First-principles data

According to r2SCAN, BaMgPd2Ga2 (space group P-3m1) has a wavelength of the dip in reflectivity of 390 nm and a reflectivity at the bottom of the spectral dip of 31 %.
At the r2SCAN level, Sr2MgPt4Ge3 (space group P-4m2, No. 115) shows a wavelength of the dip in reflectivity of 410 nm and a reflectivity at the bottom of the spectral dip of 36 %.
According to r2SCAN, YMgPdIn (space group F-43m, No. 216) has a wavelength of the dip in reflectivity of 530 nm and a reflectivity at the bottom of the spectral dip of 30 %.
According to r2SCAN, BiSc6S4 (space group Cmcm, No. 63) has a wavelength of the dip in reflectivity of 410 nm and a reflectivity at the bottom of the spectral dip of 22 %.
At the r2SCAN level, TiPtP (space group P-62m) shows a wavelength of the dip in reflectivity of 390 nm and a reflectivity at the bottom of the spectral dip of 43 %.
According to r2SCAN, GeP2 (space group Pa-3) has a wavelength of the dip in reflectivity of 520 nm and a reflectivity at the bottom of the spectral dip of 46 %.
According to r2SCAN, WPdB (space group Cmcm, No. 63) has a wavelength of the dip in reflectivity of 400 nm and a reflectivity at the bottom of the spectral dip of 51 %.
At the r2SCAN level, YbNi4Tl (space group F-43m) shows a wavelength of the dip in reflectivity of 420 nm and a reflectivity at the bottom of the spectral dip of 39 %.